compound & space group & case & theory & result \\
\hline
L12 TiPd3 & - & - & MS1 & N(E) within ~0.2 eV of EF 0.384 states/eV per atom; average vF 2.568 10⁵ m/s \\
YO(OH) & P21/m & electrons as charge carriers & r2SCAN + SOC & S at carrier concentration 1e+18 cm⁻³ and T = 900 K -587 uV/K; S at carrier concentration 1e+19 cm⁻³ and T = 900 K -391 uV/K; S at carrier concentration 1e+20 cm⁻³ and T = 900 K -216 uV/K; S at carrier concentration 1e+21 cm⁻³ and T = 900 K -135 uV/K \\
Ba4Y2Cu5PdO14 & Fmmm & - & r2SCAN+U & average net Bader charge per Ba atom 1.57 e; average net Bader charge per Y atom 2.24 e; average net Bader charge per Cu atom 1.12 e; average net Bader charge per Pd atom 0.95 e; average net Bader charge per O atom -1.24 e \\
Ca3Al2O6 & I4/mmm & - & r2SCAN meta-GGA & γ_(001) for the most stable termination 1.009 J/m^2 \\
Y4N2Se2S & C2/m & - & r2SCAN meta-GGA & EFG Vzz (N) -1.99 ×10²¹ V/m²; EFG asymmetry (N) 0.14; unsigned quadrupole coupling constant (QCC) of N 0.982 MHz; maximum nitrogen nuclear quadrupole resonance (NQR) frequency 0.770 MHz; EFG Vzz (Se) 2.07 ×10²¹ V/m²; EFG asymmetry (Se) 0.28 \\
Pa2ICl8 & C2/m & - & HSE06 hybrid DFT & calculated minimum direct energy gap 0.86 eV \\
ThICl & P21/m & - & r2SCAN+rVV10 & EFG asymmetry (Th) 0.11; EFG asymmetry (I) 0.17 \\
AgZn2GaS4 & I-42m & (110) slab & r2SCAN meta-GGA & surface energy per unit area 0.50 J/m^2 \\